formula, space group, case, theory, result
Be2Au4O5(OH)3F3, P21/m, (001) surface, r2SCAN+rVV10, surface semilocal ionization energy 8.86 eV; E_vac − E_CBM (semilocal DFT) 7.16 eV
Sr₂Pt₄GaAl₃, "P4̄m2, No. 115", -, r2SCAN meta-GGA, bare conduction-electron plasma energy Ep 4.93 eV; lowest of the three principal unscreened plasma energies 3.31 eV; lowest plasmon energy 12.23 eV; negative of the ratio of the real to the imaginary part of the permittivity at 633 nm 0.80; solar absorptivity of the opaque material 31 %; T_lum (film thickness 10 nm) 34 %